With r²SCAN, we obtain for ScTi9N9 (P-1) a unit cell volume (19 atoms) of 192.5 Å³. With PET-OMAD-S (machine-learned potential), we obtain for Cu2S3Ti (No. 12) a unit cell volume (Z = 4) of 394.3 Å³. With r²SCAN, we obtain for Br6Hg3Se2Zr (No. 14) a unit cell volume of 747.4 Å³ and a number of atoms in the cell of 24. With r²SCAN, we obtain for Ba2Nb4O7 (No. 139) a unit cell volume of 377.3 Å³, a number of atoms in the cell of 26 and a volume per atom of 14.51 Å³. Calculations on YIn3AlN5 (Imm2) with r²SCAN yield a unit cell volume of 298.2 Å³ and a number of formula units Z of 2. Calculations on Ba2BiFeO6 (No. 225) with PBEsol (remark: not the ground state) yield a unit cell volume (Z = 4) of 559.9 Å³. With HSEsol, we obtain for Al6Ba2S11 (No. 1) a unit cell volume of 434.0 Å³ and a number of formula units Z of 1. Calculations on Cd3Mg2Se5 (No. 166) with OFR2 yield a unit cell volume (hexagonal axes) of 644.3 Å³ and a number of atoms in the cell of 30. With r²SCAN, we obtain for Hf2Ni4Si4Zr (No. 71) a unit cell volume (22 atoms) of 306.5 Å³. With PBEsol, we obtain for Cu5IrMoW (No. 38) a unit cell volume of 206.2 Å³ and a number of atoms in the cell of 16. Calculations on Al5As6In2Sb (No. 160) with PBEsol yield a unit cell volume (hexagonal axes) of 1054 Å³ and a number of atoms in the cell of 42. With r2SCAN+D4, we obtain for Cl4OSi3 (No. 11) a unit cell volume of 419.8 Å³ and a number of formula units Z of 2. Calculations on FeCl2 (R-3m) with rev-vdW-DF2 yield a unit cell volume (hexagonal axes) of 183.6 Å³ and a number of atoms in the cell of 9. Calculations on Cu3Ga3Se8Si (No. 81) with PBEsol yield a unit cell volume (Z = 1) of 329.1 Å³ and a volume per atom of 21.94 Å³. Calculations on LaPb2NbO6 (Amm2) with MACE-MPA-0 (machine-learned potential) yield a unit cell volume (20 atoms) of 373.1 Å³ and a volume per atom of 18.65 Å³. With SevenNet-0 (machine-learned potential), we obtain for Co4Ni3Ru (No. 25) a unit cell volume of 89.67 Å³ and a number of formula units Z of 1. Calculations on PbSr2 (No. 62) with HSE06 yield a unit cell volume of 472.3 Å³ and a number of atoms in the cell of 12. With r²SCAN, we obtain for BLaPtRh3 (No. 191) a unit cell volume of 190.4 Å³ and a number of atoms in the cell of 12. With r²SCAN, we obtain for lanthanum copper oxyselenide (No. 129) a unit cell volume (Z = 2) of 145.1 Å³. With r²SCAN, we obtain for Zr3Sn (I4/mmm) a unit cell volume of 180.6 Å³ and a number of formula units Z of 2. With r²SCAN, we obtain for Ir5RhV2 (No. 38) a unit cell volume (16 atoms) of 219.5 Å³. Calculations on NiO4Pt (No. 109) with r2SCAN+U yield a unit cell volume of 244.1 Å³ and a number of atoms in the cell of 24. With MACE-MPA-0 (machine-learned potential), we obtain for As3Ga5In2N4 (No. 8) a unit cell volume of 485.0 Å³ and a number of atoms in the cell of 28. With MACE-MPA-0 (machine-learned potential), we obtain for As7Ga2In5 (No. 160) a unit cell volume (hexagonal axes, Z = 3) of 1181 Å³.